hafnium oxide (110) [Pca21]/barium titanate (11-20) [R3m] junction | r2SCAN+rVV10 | work of separation W_sep: 1.83 J/m2 | shortest interfacial contact distance: 1.95 Å | interfacial dipole energy: -0.54 eV
orthorhombic Ba6Ga5 (Immm) | DFT-r2SCAN | product of resistivity and electron mean free path along the least favourable axis: 118 ×10⁻¹⁶ Ω m² | charge-current spin polarization P_j: -65 %